Calculations on TlSbO4 (space group Cmmm) with r2SCAN + spin-orbit coupling yield a VB spin splitting of 0.00 meV, a valence-band spin-splitting strength α_v of 0.00 eV Å, a CB spin splitting of 0.00 meV and a conduction band spin splitting parameter α_c of 0.00 eV Å. With r2SCAN + spin-orbit coupling, we obtain for Na2PdSnF8 (space group P-1) a VB spin splitting of 0.00 meV, a valence-band spin-splitting strength α_v of 0.00 eV Å, a CB spin splitting of 0.00 meV and a conduction band spin splitting parameter α_c of 0.00 eV Å. With r2SCAN + spin-orbit coupling, we obtain for SrBiCuS3 (space group Cmcm) a VB spin splitting of 0.00 meV, a valence-band spin-splitting strength α_v of 0.00 eV Å, a CB spin splitting of 0.00 meV and a conduction band spin splitting parameter α_c of 0.00 eV Å. Calculations on C16H20AuN4NaO4S6 (space group P-1) with r2SCAN + spin-orbit coupling yield a VB spin splitting of 0.00 meV, a valence-band spin-splitting strength α_v of 0.00 eV Å, a CB spin splitting of 0.00 meV and a conduction band spin splitting parameter α_c of 0.00 eV Å. With r2SCAN + spin-orbit coupling, we obtain for sodium aluminum molybdate (space group C2/c) a VB spin splitting of 0.00 meV, a valence-band spin-splitting strength α_v of 0.00 eV Å, a CB spin splitting of 0.00 meV and a conduction band spin splitting parameter α_c of 0.00 eV Å. With r2SCAN + spin-orbit coupling, we obtain for Rb3SrMg2F9 (space group P-3m1) a VB spin splitting of 0.00 meV, a valence-band spin-splitting strength α_v of 0.00 eV Å, a CB spin splitting of 0.00 meV and a conduction band spin splitting parameter α_c of 0.00 eV Å. With r2SCAN + spin-orbit coupling, we obtain for Cs2PbBrCl3 (space group I4mm) a VB spin splitting of 0.00 meV, a valence-band spin-splitting strength α_v of 0.10 eV Å, a CB spin splitting of 0.00 meV and a conduction band spin splitting parameter α_c of 0.14 eV Å. Calculations on NaAg2YCl6 (space group R3) with r2SCAN + spin-orbit coupling yield a VB spin splitting of 12 meV, a valence-band spin-splitting strength α_v of 0.15 eV Å and a CB spin splitting of 0.00 meV. Calculations on C8H8N2O2 (space group P-1) with r2SCAN + spin-orbit coupling yield a VB spin splitting of 0.00 meV, a valence-band spin-splitting strength α_v of 0.00 eV Å, a CB spin splitting of 0.00 meV and a conduction band spin splitting parameter α_c of 0.00 eV Å. With r2SCAN + spin-orbit coupling, we obtain for Rb2PdCl2F4 (space group I4/mmm) a VB spin splitting of 0.00 meV, a valence-band spin-splitting strength α_v of 0.00 eV Å, a CB spin splitting of 0.00 meV and a conduction band spin splitting parameter α_c of 0.00 eV Å. Calculations on CsLiBeCl4 (space group P2_1/m) with r2SCAN + spin-orbit coupling yield a VB spin splitting of 0.00 meV, a valence-band spin-splitting strength α_v of 0.00 eV Å, a CB spin splitting of 0.00 meV and a conduction band spin splitting parameter α_c of 0.00 eV Å. With r2SCAN + spin-orbit coupling, we obtain for Pd3(AsO4)2 (space group P-1) a VB spin splitting of 0.00 meV, a valence-band spin-splitting strength α_v of 0.00 eV Å, a CB spin splitting of 0.00 meV and a conduction band spin splitting parameter α_c of 0.00 eV Å. Calculations on AgHgGaBr4 (space group I-4) with r2SCAN + spin-orbit coupling yield a VB spin splitting of 0.00 meV and a CB spin splitting of 25 meV. With r2SCAN + spin-orbit coupling, we obtain for Rb2KLuCl6 (space group Fm-3m) a VB spin splitting of 0.00 meV, a valence-band spin-splitting strength α_v of 0.00 eV Å, a CB spin splitting of 0.00 meV and a conduction band spin splitting parameter α_c of 0.00 eV Å. Calculations on K6PbO5 (space group I4mm) with r2SCAN + spin-orbit coupling yield a VB spin splitting of 0.00 meV and a CB spin splitting of 0.00 meV. With r2SCAN + spin-orbit coupling, we obtain for C26H18Cl6FeN10S2 (space group P-1) a VB spin splitting of 0.00 meV, a valence-band spin-splitting strength α_v of 0.00 eV Å, a CB spin splitting of 0.00 meV and a conduction band spin splitting parameter α_c of 0.00 eV Å. Calculations on Na2Mg(H2P2O7)2·4H2O (space group P21/m) with r2SCAN + spin-orbit coupling yield a VB spin splitting of 0.00 meV, a valence-band spin-splitting strength α_v of 0.00 eV Å, a CB spin splitting of 0.00 meV and a conduction band spin splitting parameter α_c of 0.00 eV Å. With r2SCAN + spin-orbit coupling, we obtain for ZnC2H6 (space group P2_1/c) a VB spin splitting of 0.00 meV, a valence-band spin-splitting strength α_v of 0.00 eV Å, a CB spin splitting of 0.00 meV and a conduction band spin splitting parameter α_c of 0.00 eV Å. With r2SCAN + spin-orbit coupling, we obtain for RbLiCdS2 (space group C2/m) a VB spin splitting of 0.00 meV, a valence-band spin-splitting strength α_v of 0.00 eV Å, a CB spin splitting of 0.00 meV and a conduction band spin splitting parameter α_c of 0.00 eV Å. With r2SCAN + spin-orbit coupling, we obtain for LuGeO3Cl (space group C2/m) a VB spin splitting of 0.00 meV, a valence-band spin-splitting strength α_v of 0.00 eV Å, a CB spin splitting of 0.00 meV and a conduction band spin splitting parameter α_c of 0.00 eV Å. Calculations on MgMoPoO6 (space group P2_12_12) with r2SCAN + spin-orbit coupling yield a VB spin splitting of 2 meV, a CB spin splitting of 23 meV and a conduction band spin splitting parameter α_c of 0.30 eV Å. With r2SCAN + spin-orbit coupling, we obtain for CsLiTiSe3 (space group Cmcm) a VB spin splitting of 0.00 meV, a valence-band spin-splitting strength α_v of 0.00 eV Å, a CB spin splitting of 0.00 meV and a conduction band spin splitting parameter α_c of 0.00 eV Å. Calculations on BaSiN2 (space group Cmce) with r2SCAN + spin-orbit coupling yield a VB spin splitting of 0.00 meV, a valence-band spin-splitting strength α_v of 0.00 eV Å, a CB spin splitting of 0.00 meV and a conduction band spin splitting parameter α_c of 0.00 eV Å. Calculations on Sr3Al2As4 (space group Pnnm) with r2SCAN + spin-orbit coupling yield a VB spin splitting of 0.00 meV, a valence-band spin-splitting strength α_v of 0.00 eV Å, a CB spin splitting of 0.00 meV and a conduction band spin splitting parameter α_c of 0.00 eV Å. With r2SCAN + spin-orbit coupling, we obtain for NaBa2Al2H11 (space group I4/mmm) a VB spin splitting of 0.00 meV, a valence-band spin-splitting strength α_v of 0.00 eV Å, a CB spin splitting of 0.00 meV and a conduction band spin splitting parameter α_c of 0.00 eV Å. With r2SCAN + spin-orbit coupling, we obtain for Ac2AgSbO6 (space group C2/m) a VB spin splitting of 0.00 meV, a valence-band spin-splitting strength α_v of 0.00 eV Å, a CB spin splitting of 0.00 meV and a conduction band spin splitting parameter α_c of 0.00 eV Å. Calculations on InSb2S4I (space group C2/m) with r2SCAN + spin-orbit coupling yield a VB spin splitting of 0.00 meV, a valence-band spin-splitting strength α_v of 0.00 eV Å, a CB spin splitting of 0.00 meV and a conduction band spin splitting parameter α_c of 0.00 eV Å. Calculations on CsScGeBr6 (space group P312) with r2SCAN + spin-orbit coupling yield a VB spin splitting of 72 meV and a CB spin splitting of 19 meV. With r2SCAN + spin-orbit coupling, we obtain for Na2(SH)I (space group P2_1/m) a VB spin splitting of 0.00 meV, a valence-band spin-splitting strength α_v of 0.00 eV Å, a CB spin splitting of 0.00 meV and a conduction band spin splitting parameter α_c of 0.00 eV Å. Calculations on C3H6KO7P (space group P212121) with r2SCAN + spin-orbit coupling yield a VB spin splitting of 0.00 meV and a CB spin splitting of 0.00 meV. With r2SCAN + spin-orbit coupling, we obtain for K2Ru(SO4)2·6H2O (space group P2_1/c) a VB spin splitting of 0.00 meV, a valence-band spin-splitting strength α_v of 0.00 eV Å, a CB spin splitting of 0.00 meV and a conduction band spin splitting parameter α_c of 0.00 eV Å. With r2SCAN + spin-orbit coupling, we obtain for CsPCl4 (space group C2/m) a VB spin splitting of 0.00 meV, a valence-band spin-splitting strength α_v of 0.00 eV Å, a CB spin splitting of 0.00 meV and a conduction band spin splitting parameter α_c of 0.00 eV Å.